Formula	Symmetry	System	Method	Result
Ca(HSeO3)2·H2O	#2	-	HSE06	calculated minimum direct energy gap 5.92 eV; calculated E_g (with SOC) 5.85 eV
Ag2MgSiTe4	#121	phosphorus substitutional on silicon	HSE06	transition level ε(+/0) measured from the VBM 0.59 eV; transition level ε(+/0) measured down from the CBM 0.84 eV; transition level ε(0/-) measured from the VBM 1.02 eV; transition level ε(0/-) measured down from the CBM 0.40 eV
Gd2TiO5	Pnma	(001) surface, ending in O over Gd, from the bulk band edges	HSE06	surface ionization potential (IP) 6.62 eV
TaC2H6SeCl5	Cmc21	-	r²SCAN+rVV10	effective mass of electrons along the crystallographic c axis 3.5 m₀; m_e* along a 20 m₀; electron effective mass along b 46 m₀
Sc4AgAl	C2/m	-	r2SCAN	Sc 3d partial density of states at the Fermi level per eV per Sc atom 0.68; Ag 4d partial density of states at the Fermi level per eV per Ag atom 0.087; Al 3p partial density of states at the Fermi level per eV per Al atom 0.38
cubic yttrium oxyfluoride(211) surface	#216	half a layer of YOF termination above YOF	r2SCAN	mean surface excess energy per unit area 1.21 J/m²; energy of occupied surface states above the valence band maximum 1.20 eV; E_CBM − E_SS (lowest unoccupied surface state) 1.06 eV; average isotropic surface stress (positive = tensile) 0.6 N/m
Rh2IrPd	#166	-	r2SCAN	bulk modulus K 272 GPa
TiMoN	#157	-	HISS	density of states within about 0.2 eV of the Fermi energy 0.322 states/eV per atom